tetragonal NaCsPo [P4/nmm, no. 129]; r²SCAN shifted to the HSE06 gap + spin-orbit coupling; n(E ⊥ c) at 589 nm: 2.50; refractive index nc at 589 nm: 2.53
monoclinic NpPb2K3S6 [C2/m, no. 12]; r²SCAN+rVV10 shifted to the HSE06 gap; n at 589 nm along the indicatrix axis 43° from the crystallographic c axis: 2.50; index of refraction at 24° to the a-axis for a wavelength of 589 nm: 2.70; principal refractive index at 589 nm (3° from b): 2.98
triclinic Te17Se12 [P1, no. 1]; r²SCAN+rVV10 shifted to the HSE06 gap; index of refraction at 27° to the a-axis for a wavelength of 589 nm: 3.66; principal refractive index at 589 nm (45° from b): 4.25; n at 589 nm along the indicatrix axis 32° from the crystallographic c axis: 4.39
trigonal Pb2Rb2Ge2O7 [P-3m1, no. 164]; r²SCAN shifted to the HSE06 gap; n(E ⊥ c) at 589 nm: 1.94; refractive index nc at 589 nm: 1.89
monoclinic C6H4Br2 [P21/c, no. 14]; r²SCAN+rVV10 shifted to the HSE06 gap; index of refraction at 11° to the a-axis for a wavelength of 589 nm: 1.69; refractive index for 589 nm light polarised parallel to the b-axis: 1.94; n at 589 nm along the indicatrix axis 20° from the crystallographic c axis: 2.06
CsPbMgCl6 [P312]; r²SCAN+rVV10 shifted to the HSE06 gap; n(E ⊥ c) at 589 nm: 2.32; refractive index nc at 589 nm: 1.96
brannerite-type ZnV2O6 [C2/m]; r²SCAN shifted to the HSE06 gap; principal refractive index at 589 nm (axis nearly normal to the ab plane): 2.30; refractive index for 589 nm light polarised parallel to the b-axis: 2.35; index of refraction at 8° to the a-axis for a wavelength of 589 nm: 2.56
triclinic CoC8O4F4·4H2O [P-1, no. 2]; r²SCAN+U+rVV10 shifted to the HSE06 gap; index of refraction at 44° to the a-axis for a wavelength of 589 nm: 1.52; principal refractive index at 589 nm (13° from b): 1.80; n at 589 nm along the indicatrix axis 44° from the crystallographic c axis: 1.84
rhombohedral Cd2LiIO6 [R-3, no. 148]; r²SCAN shifted to the HSE06 gap; n(E ⊥ c) at 589 nm: 1.99; refractive index nc at 589 nm: 1.97
Janus SnSeS [P3m1, no. 156]; r²SCAN+rVV10 shifted to the HSE06 gap; n(E ⊥ c) at 589 nm: 3.30; refractive index nc at 589 nm: 3.21
orthorhombic C3H5N3O5Sr [Ima2, no. 46]; r²SCAN+rVV10 shifted to the HSE06 gap; refractive index at 589 nm for light polarized along a: 1.82; refractive index for 589 nm light polarised parallel to the b-axis: 1.87; refractive index nc at 589 nm: 1.56
rhombohedral Ga2PbSb2O7 [R32, no. 155]; r²SCAN shifted to the HSE06 gap; n(E ⊥ c) at 589 nm: 2.06; refractive index nc at 589 nm: 1.98
triclinic Nb4Li3O12 [P1, no. 1]; r²SCAN shifted to the HSE06 gap; n at 589 nm along the indicatrix axis 60° from the crystallographic c axis: 2.35; principal refractive index at 589 nm (47° from b): 2.36; index of refraction at 31° to the a-axis for a wavelength of 589 nm: 2.57
dolomite-type Mg0.5Cd0.5CO3; r²SCAN shifted to the HSE06 gap; n(E ⊥ c) at 589 nm: 1.78; refractive index nc at 589 nm: 1.58
monoclinic ZrBaCl6 [C2/c, no. 15]; r²SCAN+rVV10 shifted to the HSE06 gap; refractive index for 589 nm light polarised parallel to the b-axis: 1.87; n at 589 nm along the indicatrix axis 39° from the crystallographic c axis: 1.87; index of refraction at 41° to the a-axis for a wavelength of 589 nm: 1.91
monoclinic LiMnAsO7C [P21, no. 4]; r²SCAN+U shifted to the HSE06 gap; refractive index at 589 nm for light polarized almost perpendicular to the bc plane: 1.85; refractive index for 589 nm light polarised parallel to the b-axis: 1.88; n at 589 nm along the indicatrix axis 8° from the crystallographic c axis: 2.09
rhombohedral Pu3KRb2O12 [R-3m, no. 166]; r²SCAN shifted to the HSE06 gap; n(E ⊥ c) at 589 nm: 2.44; refractive index nc at 589 nm: 2.09
LiGdTe2 [R-3m]; r²SCAN+rVV10 shifted to the HSE06 gap; n(E ⊥ c) at 589 nm: 3.39; refractive index nc at 589 nm: 3.11
monoclinic CoNi2K2O6 [C2/m, no. 12]; r²SCAN+U shifted to the HSE06 gap; refractive index nc at 589 nm: 2.07; refractive index at 589 nm normal to the bc plane: 2.56; refractive index for 589 nm light polarised parallel to the b-axis: 2.87
trigonal IrInFeO6 [P-31c, no. 163]; r²SCAN+U shifted to the HSE06 gap; n(E ⊥ c) at 589 nm: 2.96; refractive index nc at 589 nm: 3.28
triclinic C12H10F3N3O [P-1, no. 2]; r²SCAN+rVV10 shifted to the HSE06 gap; refractive index at 589 nm for light polarized along a: 1.57; principal refractive index at 589 nm (44° from b): 1.77; n at 589 nm along the indicatrix axis 21° from the crystallographic c axis: 1.79
monoclinic AlKGe3O8 [Cm, no. 8]; r²SCAN shifted to the HSE06 gap; refractive index at 589 nm for light polarized almost perpendicular to the bc plane: 1.80; n at 589 nm along the indicatrix axis 10° from the crystallographic c axis: 1.81; refractive index for 589 nm light polarised parallel to the b-axis: 1.85
monoclinic K6Si2OS6 [P21/c, no. 14]; r²SCAN+rVV10 shifted to the HSE06 gap; index of refraction at 42° to the a-axis for a wavelength of 589 nm: 1.81; n at 589 nm along the indicatrix axis 21° from the crystallographic c axis: 1.93; refractive index for 589 nm light polarised parallel to the b-axis: 1.93
orthorhombic HgAgNaCl4 [Imma, no. 74]; r²SCAN+rVV10 shifted to the HSE06 gap; refractive index at 589 nm for light polarized along a: 2.06; refractive index for 589 nm light polarised parallel to the b-axis: 2.19; refractive index nc at 589 nm: 1.96
rhombohedral MnK3Rb3Br8 [R-3m, no. 166]; r²SCAN+U+rVV10 shifted to the HSE06 gap; n(E ⊥ c) at 589 nm: 1.64; refractive index nc at 589 nm: 1.65
AlV3O9 [C2/c]; r²SCAN shifted to the HSE06 gap; refractive index for 589 nm light polarised parallel to the b-axis: 2.07; n at 589 nm along the indicatrix axis 9° from the crystallographic c axis: 2.08; refractive index at 589 nm for light polarized almost perpendicular to the bc plane: 2.11
rhombohedral BiTb3Rb4S8 [R-3m, no. 166]; r²SCAN+rVV10 shifted to the HSE06 gap; n(E ⊥ c) at 589 nm: 2.44; refractive index nc at 589 nm: 2.27
Cs2MgI3Br [Immm]; r²SCAN+rVV10 shifted to the HSE06 gap; refractive index at 589 nm for light polarized along a: 1.87; refractive index for 589 nm light polarised parallel to the b-axis: 1.91; refractive index nc at 589 nm: 1.91
monoclinic Mn2Sr2BaSi4O14 [C2, no. 5]; r²SCAN+U shifted to the HSE06 gap; refractive index at 589 nm for light polarized almost perpendicular to the bc plane: 1.76; refractive index for 589 nm light polarised parallel to the b-axis: 1.76; n at 589 nm along the indicatrix axis 5° from the crystallographic c axis: 1.83; vs measured: refractive index 1.814 (taikanite, at 589 nm, greatest principal value)
triclinic C14H16CdN10O8 [P-1, no. 2]; r²SCAN+rVV10 shifted to the HSE06 gap; index of refraction at 58° to the a-axis for a wavelength of 589 nm: 1.49; principal refractive index at 589 nm (46° from b): 1.87; index of refraction at 35° to the a-axis for a wavelength of 589 nm: 2.10
BaFe(CO3)2 [P-1]; r²SCAN+U shifted to the HSE06 gap; refractive index along c* at a wavelength of 589 nm: 1.61; index of refraction at 14° to the a-axis for a wavelength of 589 nm: 1.81; principal refractive index at 589 nm (44° from b): 1.81
trigonal MgSb4Te7 [P-3m1, no. 164]; r²SCAN+rVV10 shifted to the HSE06 gap; n(E ⊥ c) at 589 nm: 5.12; refractive index nc at 589 nm: 7.24